DFT results

formula	symmetry	case	method	remark	result
Cd2Hg2STe3	Cm	As_Te center (site 1 of 3), dopant: As, 8.33%	r2SCAN	-	computed energy gap between occupied and unoccupied states 0.000 eV
Pnma PtSi(101)/Pmmn TaNi3(100) interface	-	-	r2SCAN+rVV10	-	work of separation W_sep 3.98 J/m²; shortest nearest-neighbor distance across the interface 2.31 Å; Φ(PtSi) − Φ(TaNi3) 0.0912 eV
RbWOBr4	C2/m	-	r2SCAN+U+rVV10	-	formation energy relative to the convex hull 15 meV/atom; theoretical density 5.23 g/cm3
Ba4AuBi2As2	C2/m	-	r2SCAN+rVV10	-	fraction of daylight transmitted by a 10-nm-thick film 33 %; spectral extent of optical hyperbolicity 0.37 eV; average interband contribution to Im(ε) in the 800–2500 nm range 4.0
ScHfZn4	F-43m	-	r2SCAN	-	electronic DOS at the Fermi energy 0.50 per eV per atom
La3In/BAs(110) contact	-	-	r2SCAN with HSE06 band edges	this method failed its lab check	Schottky barrier to the conduction band 1.44 eV; Schottky barrier to the valence band 0.32 eV
C8H9ClO2	Pnma	-	r2SCAN+rVV10	-	formation energy relative to the convex hull 241 meV/atom; atomisation energy per atom 4.71 eV/atom; theoretical density 1.53 g/cm3
Ca3Ag6Sn5	Immm	-	r2SCAN	-	reflectance dip wavelength 450 nm; R_min at the reflectivity dip 53 %
ordered Sc0.5In0.5N	P2/m	-	r2SCAN	-	theoretical density 6.00 g/cm3; atomisation energy per atom 4.97 eV/atom
BaSi2P2	P4_2mc	-	r2SCAN with spin–orbit coupling	The undoped crystal's own electrons and holes change the coefficient by 10 μV/K or more up to 10¹⁸ per cm³ at 900 K, and the second set's often at heavier doping and lower temperature too. Those values hang on the gap, and on giving electrons and holes the same relaxation time. r2SCAN usually makes a gap too narrow. HSE06 gives these bands a gap of 1.33 eV	intrinsic a-axis conductivity per unit relaxation time (σ_a/τ) at T = 600 K 0.00057 ×10¹⁸ per Ω m s; intrinsic a-axis conductivity per unit relaxation time (σ_a/τ) at T = 900 K 0.023 ×10¹⁸ per Ω m s; intrinsic c-axis conductivity per unit relaxation time (σ_c/τ) at T = 600 K 0.00042 ×10¹⁸ per Ω m s; intrinsic c-axis conductivity per unit relaxation time (σ_c/τ) at T = 900 K 0.016 ×10¹⁸ per Ω m s
SiGe (59.375% Ge)/Si heterostructure, coherently strained to (001)-oriented Si	-	-	HSE06 with spin–orbit coupling	-	ΔE_c (Si relative to Si0.40625Ge0.59375) -0.210 eV; ΔE_v (Si0.40625Ge0.59375 relative to Si) 0.619 eV; computed bandgap of Si0.40625Ge0.59375 0.713 eV; computed bandgap of Si 1.123 eV
PtTe2	Cmcm	-	r2SCAN+rVV10	metallic, and in good metals electrons carry most of the heat	Pugh ratio (K/G) 1.74; longitudinal speed of sound 3.46 km s⁻¹; sound velocity v_T (shear mode) 1.97 km s⁻¹; average elastic wave velocity v_m 2.19 km s⁻¹; Debye characteristic temperature 224 K; minimum lattice thermal conductivity 0.48 W m-1 K-1